DFT results

Calculations on YTeBr in Pmmn, #59 (under biaxial strain of +1% in the (001) plane) with rVV10 yield an elastic strain energy of 1.814 meV/atom and an avg. in-plane stress (+ = tension) of 0.814 GPa.
With DFT-PBEsol, we obtain for CdHfN2 in R-3m (+1.6% biaxial strain in the (0001) plane) an elastic strain energy of 8.368 meV/atom and an avg. in-plane stress (+ = tension) of 6.583 GPa.
With DFT-PBEsol, we obtain for Sr2Ta2O7 in Cmc2_1, #36 (under biaxial strain of +3% in the (001) plane) an elastic strain energy of 20.79 meV/atom and an avg. in-plane stress (+ = tension) of 7.976 GPa.
Calculations on Li2TlAlSe4 in I-4, #82 (under biaxial strain of -1% in the (001) plane) with MS2 yield an elastic strain energy of 0.640 meV/atom and an avg. in-plane stress (+ = tension) of -0.389 GPa.
Calculations on Ag2CuAsTe4 in I-4, #82 (under biaxial strain of -1% in the (110) plane) with PET-OMAD-S (machine-learned potential) yield an elastic strain energy of 1.336 meV/atom and an avg. in-plane stress (+ = tension) of -0.735 GPa.
Calculations on Mg3SSe2 in Immm, #71 (under biaxial strain of -1% in the (001) plane) with DFT-PBEsol yield an elastic strain energy of 1.869 meV/atom and an avg. in-plane stress (+ = tension) of -1.538 GPa.
Calculations on zinc-blende AlAs (under uniaxial strain of +1.5% in the [110] direction) with DFT-PBEsol yield an elastic strain energy of 1.641 meV/atom and a stress along the uniaxial loading direction (positive for tension) of 1.526 GPa.
Calculations on La3Ni2Sn7 in Cmmm (-1.6% uniaxial strain along [010]) with SevenNet-0 (machine-learned potential) yield an elastic strain energy of 1.119 meV/atom and a stress along the uniaxial loading direction (positive for tension) of -0.890 GPa.
With DFT-HSE06, we obtain for CaEuFe4Si4 in Cmmm (-3% biaxial strain in the (010) plane) (remark: doubtful) an elastic strain energy of 15.09 meV/atom and an avg. in-plane stress (+ = tension) of -4.828 GPa.
Calculations on In3B2SbAs4 in Imm2, #44 (under uniaxial strain of -2.4% in the [100] direction) with DFT-PBEsol (remark: doubtful) yield an elastic strain energy of 3.264 meV/atom.
With PET-OMat-S (machine-learned potential), we obtain for cubic BAs (under uniaxial strain of +1.6% in the [110] direction) an elastic strain energy of 2.775 meV/atom and a stress along the uniaxial loading direction (positive for tension) of 4.077 GPa.
With PET-OMat-S (machine-learned potential), we obtain for K2Na2OSe in P4mm, #99 (under biaxial strain of +0.8% in the (100) plane) an elastic strain energy of 0.497 meV/atom and an avg. in-plane stress (+ = tension) of 0.414 GPa.